Pt2YCa [P4/mmm]; SG4; density of states within about 0.2 eV of the Fermi level 0.422 states/eV per atom; mean Fermi velocity 7.009 10⁵ m/s